Computed values

ZrYSi (space group P4/nmm) was studied in DFT-r2SCAN, where its elastic constant C11 equals 133 GPa, its elastic constant C12 equals 69.0 GPa, its elastic constant C13 equals 53.4 GPa, its elastic constant C33 equals 172 GPa, its elastic constant C44 equals 53.6 GPa and its elastic constant C66 equals 45.9 GPa. Zn5Se4S (space group P3m1) was studied in DFT-r2SCAN, where its elastic constant C11 equals 110 GPa, its elastic constant C12 equals 50.4 GPa, its elastic constant C13 equals 38.1 GPa, its elastic constant C33 equals 131 GPa, its elastic constant C44 equals 25.4 GPa and its elastic constant C14 equals -0.3 GPa. MoO2Te (space group P-1) was studied in r2SCAN+U, where its elastic constant C24 equals 9.7 GPa, its elastic constant C25 equals -15.9 GPa, its elastic constant C26 equals -31.6 GPa, its elastic constant C34 equals 38.0 GPa, its elastic constant C35 equals -22.1 GPa and its elastic constant C36 equals -1.5 GPa. Within r2SCAN+rVV10, ZrLaSe3 (space group Cmcm) is found to have an elastic constant C11 of 137 GPa, an elastic constant C12 of 56.8 GPa, an elastic constant C13 of 50.6 GPa, an elastic constant C22 of 101 GPa, an elastic constant C23 of 62.5 GPa and an elastic constant C33 of 156 GPa. Within DFT-r2SCAN, In2IrMg (space group Cmcm) is found to have an elastic constant C11 of 99.0 GPa, an elastic constant C12 of 82.0 GPa, an elastic constant C13 of 86.4 GPa, an elastic constant C22 of 119 GPa, an elastic constant C23 of 75.7 GPa and an elastic constant C33 of 141 GPa. Y3MgSc3S8 (space group R-3m) was studied in DFT-r2SCAN, where its elastic constant C11 equals 159 GPa, its elastic constant C12 equals 45.0 GPa, its elastic constant C13 equals 61.7 GPa, its elastic constant C33 equals 147 GPa, its elastic constant C44 equals 73.8 GPa and its elastic constant C14 equals -22.3 GPa. Ti2Fe3Ga (space group P63/mmc) was studied in DFT-r2SCAN, where its elastic constant C11 equals 306 GPa, its elastic constant C12 equals 84.5 GPa, its elastic constant C13 equals 56.6 GPa, its elastic constant C33 equals 270 GPa and its elastic constant C44 equals 55.5 GPa. KAsSe2 (space group Cc) was studied in r2SCAN+rVV10, where its elastic constant C44 equals 5.9 GPa, its elastic constant C55 equals 8.8 GPa, its elastic constant C66 equals 11.0 GPa, its elastic constant C15 equals 2.2 GPa, its elastic constant C25 equals 1.7 GPa and its elastic constant C35 equals 3.7 GPa. Zr2GaTe4 (space group C2/m) was studied in r2SCAN+rVV10, where its elastic constant C44 equals 25.0 GPa, its elastic constant C55 equals 18.4 GPa, its elastic constant C66 equals 20.2 GPa, its elastic constant C15 equals -2.4 GPa, its elastic constant C25 equals -1.6 GPa and its elastic constant C35 equals -8.5 GPa. Within DFT-r2SCAN, strontium monoaluminate (space group P21) is found to have an elastic constant C11 of 168 GPa, an elastic constant C12 of 73.3 GPa, an elastic constant C13 of 56.5 GPa, an elastic constant C22 of 146 GPa, an elastic constant C23 of 41.5 GPa and an elastic constant C33 of 135 GPa. C28H32N6 (space group P-1) was studied in r2SCAN+rVV10, where its elastic constant C45 equals -2.3 GPa, its elastic constant C46 equals 0.6 GPa and its elastic constant C56 equals 1.0 GPa. AlWB4 (space group Immm) was studied in DFT-r2SCAN, where its elastic constant C44 equals 148 GPa, its elastic constant C55 equals 101 GPa and its elastic constant C66 equals 176 GPa. Co2Hf2Sc3 (space group C2/m) was studied in DFT-r2SCAN, where its elastic constant C11 equals 138 GPa, its elastic constant C12 equals 59.7 GPa, its elastic constant C13 equals 61.5 GPa, its elastic constant C22 equals 151 GPa, its elastic constant C23 equals 56.5 GPa and its elastic constant C33 equals 139 GPa. Within DFT-r2SCAN, Sn2Pt3Mg2 (space group R3m) (remark: elastically unstable) is found to have an elastic constant C11 of 164 GPa, an elastic constant C12 of 128 GPa, an elastic constant C13 of 83.9 GPa, an elastic constant C33 of 190 GPa, an elastic constant C44 of 30.0 GPa and an elastic constant C14 of -34.8 GPa. Within DFT-r2SCAN, PtNi4V3 (space group I4/mmm) is found to have an elastic constant C11 of 296 GPa, an elastic constant C12 of 216 GPa, an elastic constant C13 of 174 GPa, an elastic constant C33 of 334 GPa, an elastic constant C44 of 137 GPa and an elastic constant C66 of 147 GPa. Within DFT-r2SCAN, CuAcOS (space group P4/nmm) is found to have an elastic constant C11 of 161 GPa, an elastic constant C12 of 49.6 GPa, an elastic constant C13 of 60.5 GPa, an elastic constant C33 of 109 GPa, an elastic constant C44 of 37.8 GPa and an elastic constant C66 of 41.1 GPa. ZnPdCoZr2 (space group P21/m) was studied in DFT-r2SCAN, where its elastic constant C11 equals 146 GPa, its elastic constant C12 equals 123 GPa, its elastic constant C13 equals 98.6 GPa, its elastic constant C22 equals 164 GPa, its elastic constant C23 equals 106 GPa and its elastic constant C33 equals 193 GPa. Cr2Mg3Si3O12 garnet was studied in r2SCAN+U, where its elastic constant C11 equals 279 GPa, its elastic constant C12 equals 106 GPa and its elastic constant C44 equals 58.8 GPa. Sc5Ru4Cu (space group P4/mmm) was studied in DFT-r2SCAN, where its elastic constant C11 equals 253 GPa, its elastic constant C12 equals 79.6 GPa, its elastic constant C13 equals 82.7 GPa, its elastic constant C33 equals 222 GPa, its elastic constant C44 equals 45.0 GPa and its elastic constant C66 equals 47.3 GPa. Within DFT-r2SCAN, PaK6O6 (space group R-3) is found to have an elastic constant C15 of -4.8 GPa. Within DFT-r2SCAN, Zn5Rh5Sr2 (space group Pmmm) is found to have an elastic constant C44 of 42.3 GPa, an elastic constant C55 of 44.3 GPa and an elastic constant C66 of 63.4 GPa. Within r2SCAN+U and HSE06, h-indium manganite (space group P63cm) is found to have an elastic constant C11 of 245 GPa, an elastic constant C12 of 157 GPa, an elastic constant C13 of 136 GPa, an elastic constant C33 of 322 GPa and an elastic constant C44 of 99.0 GPa. Within r2SCAN+rVV10, C11H12N2OS (space group P-1) is found to have an elastic constant C44 of 3.6 GPa, an elastic constant C55 of 8.3 GPa, an elastic constant C66 of 9.8 GPa, an elastic constant C14 of 0.3 GPa, an elastic constant C15 of 0.8 GPa and an elastic constant C16 of 4.5 GPa. Within DFT-r2SCAN, EuIr2Si2 (space group I4/mmm) is found to have an elastic constant C11 of 304 GPa, an elastic constant C12 of 116 GPa, an elastic constant C13 of 71.7 GPa, an elastic constant C33 of 207 GPa, an elastic constant C44 of 105 GPa and an elastic constant C66 of 144 GPa. Within r2SCAN+U, BiCoO5As (space group P-1) is found to have an elastic constant C44 of 38.0 GPa, an elastic constant C55 of 40.4 GPa, an elastic constant C66 of 33.9 GPa, an elastic constant C14 of 5.4 GPa, an elastic constant C15 of -5.3 GPa and an elastic constant C16 of 8.0 GPa. AuTa2F12 (space group P-1) was studied in r2SCAN+rVV10, where its elastic constant C24 equals 3.2 GPa, its elastic constant C25 equals -2.2 GPa, its elastic constant C26 equals -2.2 GPa, its elastic constant C34 equals 2.8 GPa, its elastic constant C35 equals -1.5 GPa and its elastic constant C36 equals -3.9 GPa. Within DFT-r2SCAN, Pt2Pd7 (space group P-31m) is found to have an elastic constant C11 of 300 GPa, an elastic constant C12 of 158 GPa, an elastic constant C13 of 147 GPa, an elastic constant C33 of 307 GPa, an elastic constant C44 of 51.8 GPa and an elastic constant C15 of 22.5 GPa. Within DFT-r2SCAN, titanium disilicide (space group Pnma) is found to have an elastic constant C44 of 137 GPa, an elastic constant C55 of 60.4 GPa and an elastic constant C66 of 132 GPa. Sm4Fe3B6 (space group C2/m) was studied in DFT-r2SCAN, where its elastic constant C11 equals 268 GPa, its elastic constant C12 equals 38.5 GPa, its elastic constant C13 equals 34.5 GPa, its elastic constant C22 equals 268 GPa, its elastic constant C23 equals 26.6 GPa and its elastic constant C33 equals 159 GPa. Al2Ca3P4 (space group C2/c) was studied in DFT-r2SCAN, where its elastic constant C46 equals -6.5 GPa. Within r2SCAN+U, K4CoMo4O15 (space group P-1) is found to have an elastic constant C11 of 53.2 GPa, an elastic constant C12 of 24.3 GPa, an elastic constant C13 of 24.6 GPa, an elastic constant C22 of 85.5 GPa, an elastic constant C23 of 38.1 GPa and an elastic constant C33 of 86.0 GPa. Within DFT-r2SCAN, Sc5Sb3S (space group P63/mcm) is found to have an elastic constant C11 of 178 GPa, an elastic constant C12 of 59.5 GPa, an elastic constant C13 of 42.9 GPa, an elastic constant C33 of 133 GPa and an elastic constant C44 of 46.9 GPa.